Calculated properties

VO2 [Fmm2] was studied in SOGGA, where its density of states within about 0.2 eV of the Fermi level equals 0.576 states/eV per atom, its mean Fermi velocity equals 1.743 10⁵ m/s, its spin polarisation near the Fermi level equals -64.51 % and its largest spin moment on one atom equals 0.515 μB.

The (110) surface of Pd2NiTe2 [Ibam] (10.9 Å film) was studied in HISS, where its density of states within about 0.2 eV of the Fermi level equals 0.365 states/eV per atom.